Compound & Space group & System & Functional & Remark & Result \\
\hline
orthorhombic nickel monogermanide & Pnma, #62 & +2.25% shear strain between [010] and [100] & DFT-PBEsol & - & DOS near E_F (about ±0.2 eV) 0.300 states/eV per atom; strain energy 2.492 meV/atom; shear stress component 2.690 GPa \\
TaRhCoCd & I-4m2, #119 & on the lattice of TaRhCoZn & BEEF-vdW & - & DOS near E_F (about ±0.2 eV) 0.400 states/eV per atom; avg. Fermi velocity v_F 4.854 10⁵ m/s; max. atomic spin moment m_s 0.000 Bohr magnetons \\
In2Al2NSb3 & Pmm2, #25 & - & DFT-HSE06 & - & DOS near E_F (about ±0.2 eV) 0.058 states/eV per atom \\
UCuSb & P63/mmc, #194 & - & DFT-r2SCAN & doubtful: this method may have relaxed the cell to another structure than the given one & DOS near E_F (about ±0.2 eV) 0.753 states/eV per atom \\
BaCaAu2 & Fm-3m & (110) surface, 10.7 Å film & MS0 & doubtful & DOS near E_F (about ±0.2 eV) 0.647 states/eV per atom \\
Nb2AlC & R-3m, #166 & -1.5% biaxial strain in the (0001) plane & DFT-r2SCAN & - & DOS near E_F (about ±0.2 eV) 0.601 states/eV per atom; avg. Fermi velocity v_F 4.029 10⁵ m/s; strain energy 6.692 meV/atom; average of the two in-plane principal stresses (tension taken as positive) -4.869 GPa \\
Ba2Mg3Al & R-3m, #166 & - & DFT-HSE06 & - & DOS near E_F (about ±0.2 eV) 0.739 states/eV per atom; polycrystalline shear modulus in the Voigt-Reuss-Hill approximation 16.29 GPa; polycrystalline Young's modulus (Hill) 40.44 GPa; single-crystal elastic constant C11 48.19 GPa; single-crystal elastic constant C12 17.36 GPa; single-crystal elastic constant C13 13.95 GPa \\
KAu2 & Imma, #74 & - & DFT-r2SCAN & - & DOS near E_F (about ±0.2 eV) 0.201 states/eV per atom \\
La2Ni4GeSb3 & P-4m2, #115 & - & DFT-r2SCAN & doubtful & DOS near E_F (about ±0.2 eV) 0.469 states/eV per atom \\
Cd4SnSe5 & I4/mmm & +2% uniaxial strain along [110] & DFT-r2SCAN & - & DOS near E_F (about ±0.2 eV) 0.130 states/eV per atom; strain energy 2.451 meV/atom; σ (uniaxial, tension positive) 1.702 GPa \\
PbSi6C & P-42m, #111 & - & rMGGAC & - & DOS near E_F (about ±0.2 eV) 0.123 states/eV per atom \\
Si3C & R3m, #160 & at 5 GPa & GFN1-xTB (tight binding) & - & DOS near E_F (about ±0.2 eV) 0.141 states/eV per atom \\